Calculated properties

[r2SCAN] ZnHfN2 (space group I41/amd): mean atomic volume = 11.3 Å^3/atom
[HSE06] ordered AlP0.375As0.5Sb0.125 (space group Pm): mean atomic volume = 22.7 Å^3/atom